{"compound": "LaAgO₃", "space_group": "Ama2", "method": "SevenNet-l3i5 (machine-learned potential)", "cell volume V (Z = 4) [Å³]": 309.6, "volume per atom [Å³]": 15.48}
{"compound": "BaIrPtO₆", "space_group": "P312", "method": "OFR2", "cell volume V [Å³]": 136.4, "number of atoms in the cell": 9}